Calculated properties

Q: What does r2SCAN give for Rh5Ru in P4/mmm, #123?
A: The volume of the conventional unit cell (6 atoms) is 82.08 Å³.

Q: What does optB88-vdW give for platinum (Pt)?
A: The volume of the conventional unit cell is 63.11 Å³, the number of atoms in the cell is 4 and the volume per atom is 15.78 Å³.

Q: What does r2SCAN+rVV10 give for Li3PH2 in Pmc2_1, #26?
A: The volume of the conventional unit cell (12 atoms) is 128.3 Å³.

Task: estimate the r2SCAN result for Rb3Tl2InO6 in C2/m, #12.
Answer: volume of the conventional unit cell (24 atoms) 392.9 Å³ and volume per atom 16.37 Å³

Q: What does r2SCAN+rVV10 give for La2CuAuSe4 in P2/c, #13?
A: The volume of the conventional unit cell is 386.7 Å³ and the number of atoms in the cell is 16.

Task: estimate the PBE result for Ge3SiO8 in Imm2, #44.
Answer: volume of the conventional unit cell 447.1 Å³ and number of formula units Z 4

Q: What does PBEsol give for HfVO4 in Cmmm?
A: The volume of the conventional unit cell (12 atoms) is 132.5 Å³.

Q: What does PET-OMAD-S (machine-learned potential) give for ZrSnSe4 in P-4m2?
A: The volume of the conventional unit cell (Z = 1) is 147.0 Å³.

Q: What does r2SCAN give for LuCu3P2 in P-3m1, #164?
A: The volume of the conventional unit cell (Z = 1) is 86.60 Å³.

Task: estimate the PBE result for Ca2PbTiO6 in I4/m, #87.
Answer: volume of the conventional unit cell 262.0 Å³ and number of atoms in the cell 20

Task: estimate the LDA result for Sc2Ge2S5 in P-3m1, #164.
Answer: volume of the conventional unit cell (9 atoms) 174.3 Å³

Q: What does r2SCAN give for Sc2Ti3Ni4CuSn4Sb in Imm2, #44?
A: The volume of the conventional unit cell (30 atoms) is 540.0 Å³ and the volume per atom is 18.00 Å³.

Q: What does HSE06 give for lutetium oxyfluoride (LuOF) in R-3m, #166?
A: The volume of the conventional unit cell (hexagonal axes) is 225.5 Å³ and the number of atoms in the cell is 18.

Task: estimate the r2SCAN+rVV10 result for Pd5IrTe12 in C2/m, #12.
Answer: volume of the conventional unit cell (Z = 2) 921.2 Å³

Q: What does LAK give for tungsten (W)?
A: The volume of the conventional unit cell is 32.33 Å³ and the number of atoms in the cell is 2.

Task: estimate the PET-OMat-S (machine-learned potential) result for D022 vanadium trialuminide in I4/mmm, #139.
Answer: volume of the conventional unit cell 117.7 Å³ and number of formula units Z 2

Q: What does r2SCAN+rVV10 give for NaPrF4 in P3?
A: The volume of the conventional unit cell (Z = 3) is 237.1 Å³.

Q: What does r2SCAN+D3(BJ) give for barium tritelluride (BaTe3) in C2/m, #12?
A: The volume of the conventional unit cell is 294.8 Å³ and the number of formula units Z is 2.

Q: What does PBE+U give for Li2CdCrF7 in Ima2, #46?
A: The volume of the conventional unit cell is 601.0 Å³ and the number of atoms in the cell is 44.

Q: What does PET-OMat-S (machine-learned potential) give for In3AlGa2As6 in P31m?
A: The volume of the conventional unit cell (12 atoms) is 319.8 Å³ and the volume per atom is 26.65 Å³.

Task: estimate the r2SCAN result for InGaS2 in P2/m.
Answer: volume of the conventional unit cell (8 atoms) 196.1 Å³

Task: estimate the PET-MAD-S 1.6 (machine-learned potential) result for K4Pb2BiSb3 in Cm, #8.
Answer: volume of the conventional unit cell (Z = 2) 863.8 Å³

Task: estimate the r2SCAN result for β-dicalcium silicate in P2_1/c, #14.
Answer: volume of the conventional unit cell (Z = 4) 343.3 Å³ and volume per atom 12.26 Å³

Task: estimate the GFN1-xTB (tight binding) result for In5Al3P8 in R3m.
Answer: volume of the conventional unit cell (hexagonal axes) 1179 Å³ and number of atoms in the cell 48